DFT results

calcium tin fluoride Ca3SnF2 in Cmcm
functional: r²SCAN
unit-cell volume: 551.2 Å³
number of atoms in the cell: 24

rubidium protactinium bromide RbPa2Br11 in I4/mcm
functional: r2SCAN+rVV10
unit cell volume: 2395 Å³
number of formula units Z: 4

HgTe in P3221
functional: GGA-PBE
cell volume (Z = 3): 198.3 Å³

titanium tantalum carbide TiTa4C3 in R-3m
functional: r²SCAN
conventional cell volume (hexagonal axes, 24 atoms): 309.8 Å³
volume per atom: 12.91 Å³

Ge6SiC in P3m1
functional: optB88-vdW
unit-cell volume (8 atoms): 166.2 Å³

SrAg2GeS4 in Pmn21
functional: r²SCAN
volume of the conventional unit cell (Z = 2): 385.4 Å³
volume per atom: 24.09 Å³

MnSb4Se7 in Cm
functional: r2SCAN+rVV10
volume of the unit cell: 645.8 Å³
number of atoms in the cell: 24
volume per atom: 26.91 Å³

Nb4CN3 in Pmm2
functional: PET-MAD-S 1.6 (machine-learned potential)
unit-cell volume: 173.7 Å³
number of formula units Z: 2

titanium palladium silicide Ti2PdSi2 in Immm
functional: DFT-LDA
cell volume: 144.0 Å³
number of atoms in the cell: 10

ScGa2BN4 in Pm
functional: SevenNet-0 (machine-learned potential)
volume of the unit cell: 86.32 Å³
number of atoms in the cell: 8

NiAsO4 in I41md
functional: r²SCAN
volume of the unit cell: 222.0 Å³
number of formula units Z: 4
volume per atom: 9.250 Å³

intermetallic YAuNi in Imma
functional: SG4
unit cell volume (12 atoms): 209.9 Å³

hafnium tin oxide Hf3SnO8 in P-43m
functional: HSE
volume of the conventional unit cell: 130.4 Å³
number of formula units Z: 1

niobium nickel silicide NbNiSi in Pnma
functional: r²SCAN
cell volume (12 atoms): 160.7 Å³

zirconium telluride ZrTe in F-43m
functional: r²SCAN
volume of the unit cell: 273.6 Å³
number of atoms in the cell: 8

orthorhombic WTe2
functional: PBE+D3(BJ)
volume of the unit cell: 297.7 Å³
number of formula units Z: 4
volume per atom: 24.81 Å³